DFT results

| compound | space group | theory | remark | result |
|---|---|---|---|---|
| rock-salt aluminum nitride | - | RPBE | - | unit cell volume (8 atoms) 68.10 Å³ |
| orthorhombic Ag4Al3 | Fmmm, no. 69 | DFT-r2SCAN | - | unit cell volume (28 atoms) 457.0 Å³ |
| Na2IrF6 | P-31m | DFT-HSE06 | - | unit cell volume (9 atoms) 122.0 Å³ |
| orthorhombic TaAsSe | Immm, no. 71 | PET-MAD-S 1.6 (machine-learned potential) | - | unit cell volume (Z = 4) 226.7 Å³; volume per atom 18.89 Å³ |
| hexagonal Mo4ZnInC2 | P-6m2, no. 187 | PET-MAD-S 1.6 (machine-learned potential) | - | unit cell volume 112.5 Å³; number of formula units Z 1 |
| tetragonal Au3SbSe4 | I-42m, no. 121 | DFT-HSE06 | - | unit cell volume (Z = 2) 431.8 Å³ |
| hexagonal TaZn3 | P-6m2, no. 187 | DFT-HSE06 | - | unit cell volume 63.93 Å³; number of atoms in the cell 4; volume per atom 15.98 Å³ |
| rhombohedral CuZrH6 | R-3m, no. 166 | DFT-PBEsol | - | unit cell volume (hexagonal axes) 153.0 Å³; number of atoms in the cell 24; volume per atom 6.376 Å³ |
| Y13Ni2Al3 | Immm | DFT-r2SCAN | - | unit cell volume 1005 Å³; number of formula units Z 2 |
| monoclinic TiSn2S6 | C2/m, no. 12 | PBE+D3(BJ) | - | unit cell volume 383.7 Å³; number of formula units Z 2; volume per atom 21.32 Å³ |
| tetragonal Mo2Co | I4/mcm, no. 140 | DFT-PBEsol | - | unit cell volume (Z = 4) 163.4 Å³ |
| tetragonal CuTe (copper monotelluride) | P42/mnm, no. 136 | DFT-r2SCAN | - | unit cell volume (8 atoms) 201.4 Å³ |
| ZrW3TiC5 | R3m | SevenNet-0 (machine-learned potential) | - | unit cell volume (hexagonal axes, Z = 3) 328.9 Å³ |
| tetragonal Sb4BNAs4 | I-4, no. 82 | AM05 | - | unit cell volume (20 atoms) 434.0 Å³ |
| orthorhombic ZrTiC2 | Pmmn, no. 59 | PET-OMAD-S (machine-learned potential) | doubtful: it relaxed to a cell whose proportions differ from the given one's by over 8% | unit cell volume (8 atoms) 89.00 Å³ |
| marcasite-type nickel diarsenide | - | DFT-PBE | - | unit cell volume 101.2 Å³; number of atoms in the cell 6 |
| rhombohedral Ba3SrSi8 | R32, no. 155 | DFT-PBEsol | - | unit cell volume (hexagonal axes, 36 atoms) 870.4 Å³; volume per atom 24.18 Å³ |
| VS3 | C2/m | DFT-r2SCAN | - | unit cell volume 317.6 Å³; number of formula units Z 4; volume per atom 19.85 Å³ |
| trigonal InBNP | P3m1, no. 156 | PBEsol0 | - | unit cell volume (Z = 1) 53.93 Å³ |
| orthorhombic Na3GaP2 | Ibam, no. 72 | DFT-r2SCAN | - | unit cell volume 541.4 Å³; number of atoms in the cell 24 |
| tetragonal Ba4ZnO5 | I4, no. 79 | DFT-HSE06 | - | unit cell volume 383.8 Å³; number of atoms in the cell 20 |
| trigonal NaNiMoF6 | P321, no. 150 | r2SCAN+U | - | unit cell volume (27 atoms) 350.2 Å³ |
| rhombohedral Mg2CdZn2Se5 | R3m, no. 160 | PET-OMat-S (machine-learned potential) | - | unit cell volume (hexagonal axes, 30 atoms) 785.2 Å³ |
| tetragonal SrPt4Zn8 | I4/mmm, no. 139 | DFT-r2SCAN | - | unit cell volume (Z = 2) 422.5 Å³; volume per atom 16.25 Å³ |
| cubic Cd2Sb2O7 (cadmium pyroantimonate) | Fd-3m, no. 227 | DFT-r2SCAN | - | unit cell volume (88 atoms) 1092 Å³ |
| rhombohedral BaCu2Si | R-3m, no. 166 | r2SCAN+rVV10 | - | unit cell volume (hexagonal axes, Z = 3) 250.9 Å³; volume per atom 20.91 Å³ |
| tetragonal ZnGaAl2 | P4/mmm, no. 123 | DFT-r2SCAN | - | unit cell volume 63.40 Å³; number of atoms in the cell 4 |
| tetragonal MoIr3Al2 | P4/mmm, no. 123 | r2SCAN+SOC | - | unit cell volume (Z = 1) 83.08 Å³; volume per atom 13.85 Å³ |
| rhombohedral Au2BiSb | R-3m, no. 166 | r2SCAN+rVV10 | - | unit cell volume (hexagonal axes) 286.6 Å³; number of atoms in the cell 12; volume per atom 23.88 Å³ |
| Ti3Rh6SnGe2 | Immm | PET-OMAD-S (machine-learned potential) | - | unit cell volume (24 atoms) 343.5 Å³ |
| elpasolite Cs2NaScF6 | - | DFT-PBEsol | - | unit cell volume (Z = 4) 679.4 Å³ |
| trigonal Rb2Ba3Ta2W2O15 | P-3m1, no. 164 | DFT-r2SCAN | - | unit cell volume 332.9 Å³; number of formula units Z 1 |